DFT results

Within r²SCAN, a dilute Rh solute in orthorhombic BCo (Pnma) (remark: it replaces Co; with a chemical potential of -0.57 eV for the replaced atom) is found to have an enthalpy of dissolution of the solute from its elemental form of -0.25 eV. Within r²SCAN, a dilute Se solute in trigonal NTa₂ (P3̄1m) (remark: it replaces Ta; with a chemical potential of -0.39 eV for the replaced atom) is found to have an enthalpy of dissolution of the solute from its elemental form of 2.80 eV. Within r²SCAN, a dilute Ge solute in η-Mn₃N₂ (remark: it replaces Mn; with a chemical potential of -0.29 eV for the replaced atom) is found to have an enthalpy of dissolution of the solute from its elemental form of 2.04 eV. A dilute Al solute in C14 Laves phase Fe₂Ti (P6₃/mmc) was studied in r²SCAN (remark: it replaces Fe; with a chemical potential of -0.18 eV for the replaced atom), where its enthalpy of dissolution of the solute from its elemental form equals -0.66 eV. A dilute substitutional oxygen impurity at the nitrogen site in monoclinic MgN₆Zr₅ (C2/m) was studied in r²SCAN (remark: with a chemical potential of -2.79 eV for the replaced atom), where its enthalpy of dissolution of the solute from its elemental form equals -4.60 eV. A dilute Au solute in hexagonal CrGeNb (P6̄2m) was studied in r²SCAN (remark: it replaces Cr; with a chemical potential of 0.0 eV for the replaced atom), where its enthalpy of dissolution of the solute from its elemental form equals 0.60 eV. Within r²SCAN, a dilute Au solute in rhombohedral B₉NSc (R3̄m) (remark: it replaces Sc; with a chemical potential of -3.3 eV for the replaced atom) is found to have an enthalpy of dissolution of the solute from its elemental form of 1.56 eV. Within r²SCAN, a dilute Ga solute in orthorhombic Ge₂Ni (Cmce) (remark: it replaces Ge; with a chemical potential of 0.0 eV for the replaced atom) is found to have an enthalpy of dissolution of the solute from its elemental form of -0.58 eV. Within r²SCAN, a dilute Cu solute in tetragonal PdSn₃Sr (I4mm) (remark: it replaces Pd; with a chemical potential of -1.14 eV for the replaced atom) is found to have an enthalpy of dissolution of the solute from its elemental form of 0.09 eV. A dilute Ni solute in hexagonal Mo₉Se₁₁ (P6₃/m) was studied in r²SCAN (remark: it replaces Mo; with a chemical potential of 0.0 eV for the replaced atom), where its enthalpy of dissolution of the solute from its elemental form equals 0.29 eV. A dilute Si solute in orthorhombic In₂IrLa (Cmcm) was studied in r²SCAN (remark: it replaces In; with a chemical potential of -0.48 eV for the replaced atom), where its enthalpy of dissolution of the solute from its elemental form equals -0.35 eV. Within r²SCAN, a dilute Ga solute in L21 AlCo₂Fe (remark: it replaces Al; with a chemical potential of -1.12 eV for the replaced atom) is found to have an enthalpy of dissolution of the solute from its elemental form of -0.56 eV. A dilute Hf solute in tetragonal Ni₂P₂Sr (I4/mmm) was studied in r²SCAN (remark: it replaces Ni; with a chemical potential of -0.71 eV for the replaced atom), where its enthalpy of dissolution of the solute from its elemental form equals -1.04 eV. Within r²SCAN, a dilute Ta solute in TiNiSi-type CoMnSi (remark: it replaces Mn; with a chemical potential of -0.43 eV for the replaced atom) is found to have an enthalpy of dissolution of the solute from its elemental form of -0.36 eV. Within r²SCAN, a dilute Mn solute in L12 Fe3Ga (Pm-3m) (remark: it replaces Fe; with a chemical potential of -0.14 eV for the replaced atom) is found to have an enthalpy of dissolution of the solute from its elemental form of -0.01 eV. A dilute Ga solute in α-Ti (P63/mmc) was studied in r²SCAN (remark: it replaces Ti), where its enthalpy of dissolution of the solute from its elemental form equals -1.14 eV, its E_sol at the solubility limit equals 0.24 eV, its change in volume on solute incorporation equals -4.0 Å³ per solute atom and its strongest solute–vacancy binding energy among neighboring sites equals 0.12 eV. Within r²SCAN, a dilute Si solute in D03 Ta₃W (remark: it replaces Ta; with a chemical potential of -0.01 eV for the replaced atom) is found to have an enthalpy of dissolution of the solute from its elemental form of -0.67 eV.